{"compound": "orthorhombic Cu₂LaO₂Se₂Y(001) surface", "space_group": "Pmma", "system": "slab: large", "method": "the study of adsorption in HSE06 (starting from r2SCAN's structures)", "adsorption energy E_ads of CO calculated with the HSE06 hybrid functional [eV]": -0.73}
{"compound": "monoclinic NiO₄W(010) surface", "space_group": "P2/c", "system": "slab: large", "method": "the study of adsorption in HSE06 (starting from r2SCAN+rVV10's structures)", "adsorption energy E_ads of CO calculated with the HSE06 hybrid functional [eV]": -0.40}